| compound | symmetry | theory | result |
|---|---|---|---|
| NbMoS4 | P-6m2 | PBE+D3(BJ) | unit-cell volume (Z = 1) 107.6 Å³ |
| trigonal KPtC3Sb | P-3m1, no. 164 | r2SCAN meta-GGA | unit-cell volume 217.7 Å³; number of formula units Z 2 |